Calculations on Y4Mg5Sn6 (Cmc2_1) with r2SCAN yield a ρλ product along the least favorable axis of 264 ×10⁻¹⁶ Ω m². Calculations on Sr6NiGa (Amm2) with r2SCAN yield a ρλ product along the least favorable axis of 87.2 ×10⁻¹⁶ Ω m². With r2SCAN, we obtain for Ti4Ga5Al (P4/m) a ρλ product along the least favorable axis of 17.6 ×10⁻¹⁶ Ω m². Calculations on CuPd2PtO6 (Cmmm) with r²SCAN+U yield a ρλ product along the least favorable axis of 240 ×10⁻¹⁶ Ω m² and a current spin polarization of -29 %. With r2SCAN, we obtain for La2Co2SiC (Immm) a ρλ product along the least favorable axis of 58.3 ×10⁻¹⁶ Ω m². With r²SCAN+rVV10, we obtain for Y6SbTe2Se3 (C2/m) a ρλ product along the least favorable axis of 39.0 ×10⁻¹⁶ Ω m². Calculations on Cu2Au8Al3 (Cmmm) with r2SCAN yield a ρλ product along the least favorable axis of 16.8 ×10⁻¹⁶ Ω m². Calculations on Y8RuAu2 (C2/m) with r2SCAN yield a ρλ product along the least favorable axis of 45.0 ×10⁻¹⁶ Ω m² and a current spin polarization of 14 %. Calculations on Ta2NbGe (Cmcm) with r2SCAN yield a ρλ product along the least favorable axis of 22.9 ×10⁻¹⁶ Ω m². With r2SCAN, we obtain for VNiAl (Cmcm) a ρλ product along the least favorable axis of 16.3 ×10⁻¹⁶ Ω m². Calculations on Ca6PtSb2 (P-62m) with r²SCAN+rVV10 yield a ρλ product along the least favorable axis of 114 ×10⁻¹⁶ Ω m² and a current spin polarization of 11 %. With r2SCAN, we obtain for BaAg4In4 (P42/nmc) a ρλ product along the least favorable axis of 23.5 ×10⁻¹⁶ Ω m². Calculations on Sr2Ag4Zn3Ga (P-4m2) with r2SCAN yield a ρλ product along the least favorable axis of 25.4 ×10⁻¹⁶ Ω m². With r2SCAN, we obtain for Pt2AuZn2 (P4/mbm) a ρλ product along the least favorable axis of 12.8 ×10⁻¹⁶ Ω m².